compound, space group, case, functional, remark, result
GaV₃C₂, "P6₃/mmc, no. 194", -, the RPA on the volume (on r2SCAN's orbitals), -, RPA atomic volume 10.95 Å³/atom
(1 0 0) InRu₃Sc₄ surface, "P4/mmm, no. 123", -, r²SCAN, -, surface energy γ 1.59 J/m2
SnAgLaSe₃, "P2₁/m, no. 11", for T = 300 K, r2SCAN+rVV10, -, upper cut-off frequency enclosing 50% of the integrated spectral thermal conductivity κ(ω) 26 cm⁻¹; upper cut-off frequency enclosing 90% of the integrated spectral thermal conductivity κ(ω) 111 cm⁻¹
ordered HfSe₁.₅S₀.₅, "P3̄m1, no. 164", n-type conduction, HSE06 + SOC, -, maximum S²σ/τ at 300 K 13 ×10¹⁰ W/(m K² s); maximum S²σ/τ at 600 K 47 ×10¹⁰ W/(m K² s); maximum S²σ/τ at 900 K 85 ×10¹⁰ W/(m K² s)
"hexagonal MoS₂(0001)/Si(111) interface, fit 2", -, -, r2SCAN+rVV10, -, d_min (film–substrate) 2.44 Å
V₄P₇O₂₄, "P1̄, no. 2", -, r2SCAN+U, -, second-order elastic constant C11 159 GPa; second-order elastic constant C12 71.2 GPa; second-order elastic constant C13 53.8 GPa; second-order elastic constant C22 146 GPa; second-order elastic constant C23 62.1 GPa; second-order elastic constant C33 180 GPa
InCuCoNb, "F4̄3m, no. 216", -, HSE, doubtful: it includes the strain energy of another functional's geometry, ΔE_f 0.11 eV per atom
Zr₂VS₃Se₃, "P3m1, no. 156", -, rVV10, -, density of electronic states g(E) within roughly 0.2 eV on either side of the Fermi level 0.279 states/eV per atom; DOS spin polarization near E_F 71.98 %; VRH shear modulus G 22.47 GPa; Young's modulus (Voigt–Reuss–Hill average) 56.40 GPa; C11 110.9 GPa; C12 31.79 GPa